First-principles data

Task: estimate the r²SCAN result for KLa2CuSeS3 (space group Cmcm).
Answer: magnetic moment per formula unit 0.00 μB

Q: What does HSE06 give for Eu2PtCuAl4 (space group Amm2) (remark: another spin order may be lower)?
A: The total magnetic moment per formula unit is 14.54 μB.

Q: What does GGA-PBEsol give for CoNi4 (space group C2/m) (remark: another spin order may be lower)?
A: The magnetic moment is 4.13 μB/formula unit.

Q: What does r²SCAN give for SrSnS2 (space group R-3m)?
A: The magnetic moment is 0.00 μB per formula unit.

Task: estimate the r²SCAN result for URhC2 (space group P4/nmm).
Answer: magnetic moment 0.00 μB per formula unit

Task: estimate the r²SCAN result for Nd2MgSiO6 (space group R-3) (remark: 4f moments left out).
Answer: total magnetic moment per formula unit 0.00 μB

Task: estimate the r2SCAN+rVV10 result for beta-CuGaO2.
Answer: magnetic moment per formula unit 0.00 μB

Q: What does LAK give for Lu3FeO6 (space group Cmc21) (remark: another spin order may be lower)?
A: The total spin moment is 5.0 μB/formula unit.